Calculated properties

alpha-ZnP2O6 (space group C2/c), start: r²SCAN
functional: G0W0 from r2SCAN
G0W0-corrected r2SCAN minimum direct band gap: 8.64 eV
minimum direct gap minus fundamental gap from G0W0 on top of r2SCAN: 0.09 eV

P2 Pb2 Se6 (space group P21/c), start: r²SCAN
functional: G0W0 from r2SCAN
G0W0-corrected r2SCAN minimum direct band gap: 2.66 eV
minimum direct gap minus fundamental gap from G0W0 on top of r2SCAN: 0.11 eV

TlLaS2 (space group R-3m), start: r²SCAN
functional: G0W0 from r2SCAN
G0W0-corrected r2SCAN minimum direct band gap: 3.47 eV
minimum direct gap minus fundamental gap from G0W0 on top of r2SCAN: 0.53 eV

Ga2GeTe (space group I-42d), start: r²SCAN
functional: G0W0 from r2SCAN
G0W0-corrected r2SCAN minimum direct band gap: 1.16 eV
minimum direct gap minus fundamental gap from G0W0 on top of r2SCAN: 0.00 eV